| compound | space group | theory | remark | result |
|---|---|---|---|---|
| Ba2YNbO6 (barium yttrium niobium oxide) | Fm-3m, no. 225 | RPBE | - | unit cell volume 633.2 Å³; number of atoms in the cell 40 |
| stannite Cu2ZnGeS4 | I-42m, no. 121 | DFT (PBEsol) | - | cell volume V (16 atoms) 291.2 Å³; volume per atom 18.20 Å³ |
| GaSb (gallium antimonide) | - | DFT (PBE) | - | cell volume V 240.1 Å³; number of atoms in the cell 8; volume per atom 30.01 Å³ |
| CuAsTe | P21/m | r2SCAN meta-GGA | - | unit-cell volume (6 atoms) 158.6 Å³; volume per atom 26.44 Å³ |
| KLaBiFeO6 | P21 | r2SCAN+U | - | volume of the conventional unit cell (20 atoms) 266.6 Å³ |
| K2LuHfO3N | Pnma, no. 62 | r2SCAN+rVV10 | - | unit cell volume (32 atoms) 469.4 Å³ |
| Ag2CuSbTe4 | I-42m, no. 121 | r2SCAN meta-GGA | - | unit-cell volume 501.0 Å³; number of formula units Z 2 |
| Cs3TeO4Cl | P-43m, no. 215 | r2SCAN+rVV10 | - | unit cell volume 264.5 Å³; number of atoms in the cell 9 |
| In2Al2PSb3 | Cmm2 | rSCAN | - | unit cell volume 472.3 Å³; number of formula units Z 2 |
| h-ZrRuP | P-62m | DFT (PBEsol) | - | conventional cell volume (9 atoms) 134.2 Å³ |
| Ag2CuAsSe4 | Aem2, no. 39 | DFT (PBEsol) | - | cell volume 753.6 Å³; number of formula units Z 4 |
| Ag2Cu7Sn2In | P3m1 | SevenNet-l3i5 (machine-learned potential) | - | conventional cell volume (Z = 1) 186.9 Å³ |
| Cs2Hg2CrBr4 (cesium mercury chromium bromide) | I4/mmm, no. 139 | r2SCAN+rVV10 | - | volume of the conventional unit cell (Z = 2) 595.4 Å³ |
| YCu2Er intermetallic | Fm-3m, no. 225 | DFT (PBEsol) | - | unit cell volume 317.7 Å³; number of atoms in the cell 16; volume per atom 19.86 Å³ |
| WSeO6 | P4mm | SevenNet-l3i5 (machine-learned potential) | - | volume of the conventional unit cell 108.6 Å³; number of formula units Z 1 |
| Y2Se2S | Pnma | r2SCAN+rVV10 | - | volume of the conventional unit cell 466.8 Å³; number of atoms in the cell 20 |
| Ti2Nb2C3Cl2 | R-3m, no. 166 | vdW-DF3-opt2 | - | volume of the unit cell (hexagonal axes, 27 atoms) 360.4 Å³ |
| Fe3InAl2 | P4/mmm | HSE06 hybrid DFT | doubtful: the cell isn't fully relaxed | unit cell volume 89.33 Å³; number of atoms in the cell 6; volume per atom 14.89 Å³ |
| LuFe2CP | Cmcm | r2SCAN meta-GGA | - | unit-cell volume (Z = 4) 245.4 Å³; volume per atom 12.27 Å³ |
| Pb2SO4F2 | C2/c | HSE06 hybrid DFT | - | conventional cell volume 532.7 Å³; number of atoms in the cell 36; volume per atom 14.80 Å³ |
| Li5BiS4 (lithium bismuth sulfide) | R-3m, no. 166 | r2SCAN+D4 | - | unit cell volume (hexagonal axes, 60 atoms) 1099 Å³ |
| MgZn2O3 (magnesium zinc oxide) | Cm, no. 8 | MACE-MPA-0 (machine-learned potential) | - | cell volume V (Z = 4) 295.5 Å³; volume per atom 12.31 Å³ |
| FeRuB2 (iron ruthenium boride) | Imm2, no. 44 | HSE06 hybrid DFT | - | volume of the unit cell (Z = 2) 73.79 Å³; volume per atom 9.224 Å³ |
| GeBN2Cl | Pca21, no. 29 | r2SCAN+rVV10 | - | cell volume 296.6 Å³; number of atoms in the cell 20 |
| NaReF6 (sodium rhenium fluoride) | R-3m, no. 166 | SevenNet-l3i5 (machine-learned potential) | - | unit cell volume (hexagonal axes, Z = 3) 352.1 Å³ |
| YCu3Al4O12 | P-1 | r2SCAN meta-GGA | - | cell volume (Z = 1) 181.8 Å³ |
| MgZnGe2As4 | I-4, no. 82 | TM | - | cell volume 372.6 Å³; number of formula units Z 2 |
| Li2CaBr4 (lithium calcium bromide) | C2/m, no. 12 | DFT (PBEsol) | - | unit cell volume 388.8 Å³; number of atoms in the cell 14 |
| La2NiP2 (lanthanum nickel phosphide) | P63/mmc, no. 194 | r2SCAN meta-GGA | - | conventional cell volume (Z = 2) 224.7 Å³ |
| Sr2Pt5Cu5 intermetallic | Cmmm, no. 65 | r2SCAN meta-GGA | - | cell volume 412.8 Å³; number of formula units Z 2 |
| ZrTi3Pt4Pd8 intermetallic | I4/mmm, no. 139 | r2SCAN meta-GGA | - | cell volume V 485.1 Å³; number of formula units Z 2 |
| Pt10NiPd intermetallic | P2/m, no. 10 | r2SCAN meta-GGA | doubtful | cell volume V 182.2 Å³; number of formula units Z 1 |